DFT results

r2SCAN gives O4PbU (#57) a density of 9.20 g/cm³, an energy relative to competing phases of -56 meV/atom and an energy of cohesion of 5.95 eV/atom.

r2SCAN predicts that Ba3SrCu2Se4 (P1) has a density of 5.10 g/cm³, an energy relative to competing phases of 61 meV/atom, an energy of cohesion of 4.43 eV/atom and a density of states at the Fermi level of 0.06 per eV per atom.

r2SCAN gives HoIr (Pm-3m) a density of 15.3 g/cm³.

r2SCAN predicts that La2O6PdSi (#10) has a density of 6.21 g/cm³, an energy relative to competing phases of 113 meV/atom and an energy of cohesion of 6.25 eV/atom.

PBEsol predicts that Bi3S2Se2 (#12) has a density of 6.87 g/cm³, an energy relative to competing phases of 93 meV/atom and a density of states at the Fermi level of 0.41 per eV per atom.

r²SCAN+rVV10 gives CsTe4 (Pbcm) a density of 5.09 g/cm³, an energy relative to competing phases of 31 meV/atom and an energy of cohesion of 2.61 eV/atom.

r²SCAN+rVV10 gives amorphous Sb18Te82 a density of 5.837 g/cm³, a Young modulus of 19.260 GPa, a ⟨CN⟩ of 2.500 and a mean bond length of 2.886 angstrom.

r²SCAN+rVV10 gives Nb2S4Sn (#166) a density of 5.10 g/cm³, an energy relative to competing phases of 37 meV/atom, an energy of cohesion of 5.29 eV/atom and a density of states at the Fermi level of 0.58 per eV per atom.

r²SCAN+rVV10 gives amorphous ZrO2-ZnO (28 mol% ZnO, balance ZrO2) (remark: a learned potential made the glass) a density of 5.51 g/cm³.

r2SCAN predicts that Sr2NiSi2 (C2/m) has a density of 3.84 g/cm³, an energy relative to competing phases of 99 meV/atom, an energy of cohesion of 3.97 eV/atom and a density of states at the Fermi level of 0.58 per eV per atom.

r²SCAN+U predicts that Bi7Ni4O24P (#25) has a density of 8.07 g/cm³, an energy relative to competing phases of 123 meV/atom and a density of states at the Fermi level of 0.05 per eV per atom.

r²SCAN+rVV10 predicts that amorphous As37Ge32Te31 (remark: a learned potential made the glass) has a density of 5.181 g/cm³, a Young modulus of 29.450 GPa, a ⟨CN⟩ of 3.027, a mean bond length of 2.565 angstrom and an energy of formation from the elements of 0.085 eV/atom.

r²SCAN+rVV10 predicts that Al4Se3Te2 (#12) has a density of 4.93 g/cm³, an energy relative to competing phases of 205 meV/atom, an energy of cohesion of 3.68 eV/atom and a density of states at the Fermi level of 0.23 per eV per atom.

r2SCAN gives HfNb3Zn (#107) a density of 9.64 g/cm³, an energy of cohesion of 5.49 eV/atom and a density of states at the Fermi level of 0.994 per eV per atom.

r2SCAN gives BaSr11 (#123) a density of 2.62 g/cm³.

r2SCAN gives B6Dy2Fe (#51) a density of 8.00 g/cm³, an energy relative to competing phases of 34 meV/atom and a density of states at the Fermi level of 0.06 per eV per atom.